First-principles data

| Crystal | Symmetry | Method | ω_p,max [eV] | Ratio of the largest to the intermediate principal plasma frequency |
|---|---|---|---|---|
| potassium lanthanum rhodium hydride (KLaRhH6) | #47 | r²SCAN+rVV10 | 5.06 | 4.2 |